{"compound": "Ca4GeP4", "space_group": "P42/nmc", "system": "interstitial Ge", "method": "r2SCAN with HSE06 band edges", "remark": "further charges may be stable", "transition level above valence band (+4/+3) [eV]": 0.32, "transition level below conduction band (+4/+3) [eV]": 0.49, "transition level above valence band (+3/+2) [eV]": 0.57, "transition level below conduction band (+3/+2) [eV]": 0.23, "transition level above valence band (+2/+1) [eV]": 0.70, "transition level below conduction band (+2/+1) [eV]": 0.11}
{"compound": "rhombohedral CdIn4P4Se", "space_group": "R3m", "system": "missing In atom, 3a (0, 0, 0.59)", "method": "r2SCAN+rVV10 with HSE06 band edges", "transition level above valence band (-2/-3) [eV]": 0.97, "transition level below conduction band (-2/-3) [eV]": 0.28}